Simulation summary

Hf₄Fe₂PdPtSb₄ [I4̄, No. 82] by PBEsol => conventional cell volume (Z = 2) 466.8 Å³
BaSrCa4P4 [C2/m] by mBEEF => conventional cell volume 606.4 Å³, number of atoms in the cell 20
HfNiP [Pnma, No. 62] by r2SCAN+rVV10 => conventional cell volume 162.9 Å³, number of atoms in the cell 12
cesium bismuth molybdate [P3̄m1, No. 164] by PET-MAD-S 1.6 (machine-learned potential) => conventional cell volume (12 atoms) 262.4 Å³, volume per atom 21.87 Å³